Simulation summary

We ran r2SCAN on Sn₃Ca₅Sr₂N₂ [Cmmm] and found that its elastic stiffness C11 is 99.1 GPa, its elastic stiffness C12 is 32.3 GPa, its elastic stiffness C13 is 18.8 GPa, its elastic stiffness C22 is 81.5 GPa, its elastic stiffness C23 is 20.7 GPa and its elastic stiffness C33 is 109 GPa.
When IrLiK₂F₆ [Fm-3m] is calculated with r2SCAN, the modulus of rigidity is 24.7 GPa, the Young's modulus E is 64.7 GPa, the Poisson's coefficient ν is 0.31, the crystal density is 4.96 g/cm³, the K is 56.5 GPa and the universal anisotropy is 0.01.
We ran r2SCAN+rVV10 on NpI₃Cl [Cmcm] and found that its calculated band gap is 1.1 eV.
When AlFeCo₂ [Fm-3m] (+1.5% uniaxial strain along [111], other dimensions held) is calculated with optB88-vdW, the calculated band gap is 0.0 eV.